When rhombohedral SrNiBr₆ (#148) is calculated with MS0, the computed Eg (direct) is 0.930 eV.

We ran GGA-PBEsol on AlSb ((111)-plane biaxial strain: +2%) and found that its energy relative to the unstrained structure is 7.974 meV/atom and its half-trace of the in-plane stress tensor (compression negative) is 2.200 GPa.

When F on Se's site in MgZnTeSe (R3m) (in the growth that favours it most) is calculated with r²SCAN+rVV10 with HSE06 band edges (remark: further charges may be stable), the ΔHf (EF = E_VBM + Eg/2) is 1.90 eV.

We ran r²SCAN+U+rVV10 on triclinic Fe₇Sb₁₀O₁₈Br₈ (#2) and found that its shear modulus is 14.2 GPa, its elastic modulus (E) is 37.2 GPa, its negative ratio of transverse to axial strain is 0.31, its density is 5.20 g cm⁻³, its incompressibility K is 28.1 GPa and its universal anisotropy is 6.2.

We ran TASK on cubic PdIn₂F₆ (#225) and found that its direction-averaged hole mass mh (harmonic mean) is 1.879 m_0.

We ran r2SCAN meta-GGA on orthorhombic Ac₂O₂(CO₃) (#63) and found that its energy above the convex hull is 19 meV/atom, its energy of cohesion is 6.62 eV per atom, its density is 7.13 g cm⁻³ and its formation enthalpy with spin-orbit coupling is -3.004 eV per atom.

We ran r²SCAN+rVV10 on Fd3̄m Ti₂C (111) on C2/c CaAl₄O₇ (100) and found that its d_min (film–substrate) is 1.89 Å and its interface dipole potential is 2.85 eV.

We ran HSE06 hybrid DFT on KPbSCl (R3m) and found that its computed direct gap Eg^dir is 3.21 eV, its computed band gap with SOC is 2.66 eV and its computed lowest direct bandgap including spin-orbit interaction is 2.80 eV.

When a (101)-oriented surface of chalcopyrite BeSnAs₂ (top layer half a plane of As, then Sn) is calculated with r2SCAN meta-GGA, the surface LUMO depth below the bulk conduction band minimum is 0.42 eV and the average surface stress (fxx + fyy)/2 (positive in tension) is 1.9 N/m.

We ran r²SCAN+rVV10 on rhombohedral HgP (#166) and found that its ab-plane effective electron mass is 0.10 m_0 and its conduction-band effective mass along c is 0.22 m_0.

When rhombohedral KIn₃Cr₂O₈(OH)₆ (#166) is calculated with r2SCAN meta-GGA, the shortest O–H distance is 0.97 Å, the shortest Cr–O distance is 1.62 Å, the shortest In–O distance is 2.13 Å and the shortest K–O distance is 2.91 Å.

When C5H6N4 (P-1) is calculated with r²SCAN+rVV10, the elastic constant C11 is 27.0 GPa, the elastic constant C12 is 11.8 GPa, the elastic constant C13 is 7.6 GPa, the elastic constant C22 is 17.9 GPa, the elastic constant C23 is 6.9 GPa and the elastic constant C33 is 53.5 GPa.

We ran BEEF-vdW on tetragonal Sr₂Pd₃ZnGe₄ (#115) (uniaxial strain ε = +0.5% along [001]) and found that its density of states N(E) averaged over approximately EF ± 0.2 eV is 0.456 states/eV per atom.

When the neutral Te vacancy (next to 3 Pd and 1 Ta) in a sheet of TaPdNiTe₃ (36 atoms/cell) is calculated with HSE03 (remark: doubtful), the work function is 4.65 eV.

When the Zn vacancy in α-ZnP₂O₆ (in the growth regime where the defect forms most readily) is calculated with r²SCAN with HSE06 band edges, the formation energy at the VBM for charge state +2 is 2.01 eV, the formation energy at the VBM for charge state -1 is 5.16 eV and the formation energy at the VBM for charge state -2 is 7.73 eV.

When trigonal EuCrTeO₆ (#163) (temperature: 300 K) is calculated with r2SCAN meta-GGA, the κph is 8.6 W m⁻¹ K⁻¹, the lattice thermal conductivity κl in the absence of isotopic disorder is 8.7 W m⁻¹ K⁻¹, the lattice contribution to the thermal conductivity with 100 nm grains is 5.9 W m⁻¹ K⁻¹, the lattice contribution to the thermal diffusivity is 3.6 mm²/s, the constant-volume volumetric heat capacity ρc_v is 2.42 MJ/(m³ K) and the anharmonic phonon line width in % of frequency (heat-capacity-weighted average) is 0.98.

We ran r2SCAN meta-GGA on Li2EuGeS4 (I-42m) (at 300 K) and found that its wavenumber below which vibrational modes carry 50% of the heat current is 51 cm⁻¹ and its wavenumber below which vibrational modes carry 90% of the heat current is 191 cm⁻¹.

We ran r2SCAN meta-GGA on the β-Ga₂O₃ (010)–Li interface and found that its interfacial energy is -3.92 J/m².

When cubic CoPSe (#198) is calculated with HLE16 (remark: doubtful), the direction-averaged optical dielectric constant is 28.99 and the mean long-wavelength refractive index is 5.385.

When a neutral native Ga interstitial in orthorhombic InGaNAs (#25) (32-atom supercell, elemental reference states) is calculated with vdW-DF-cx (remark: doubtful: it includes the strain energy of another functional's geometry), the E_form is 1.42 eV.

We ran HSE06 hybrid DFT on an O–F defect pair (O_C–Fᵢ) in 4H-SiC (#186) and found that its E_bind (O_C²⁺ + Fᵢ⁻ ⇌ (O_C–Fᵢ)⁺, > 0 is attractive) is 2.99 eV and its E_bind (O_C⁺ + Fᵢ⁻ ⇌ (O_C–Fᵢ)⁰, > 0 is attractive) is 2.24 eV.

We ran HSE06 hybrid DFT on triclinic Cu₆MgOF₁₁ (#1) and found that its computed direct gap Eg^dir is 0.07 eV.

We ran r²SCAN+U on trigonal SrNiCoF₆ (#163) and found that its highest phonon frequency ω_max is 483 cm⁻¹, its highest LO phonon frequency at Γ is 482 cm⁻¹, its average phonon frequency is 252 cm⁻¹, its first-moment Debye temperature is 484 K, its maximum phonon gap is 11 cm⁻¹ and its vibrational energy at 0 K is 46.9 meV/atom.

When Au2GaAl3 (P-4m2) is calculated with r2SCAN meta-GGA, the Fermi-level density of states g(EF) in the presence of SOC is 0.27 per eV per atom.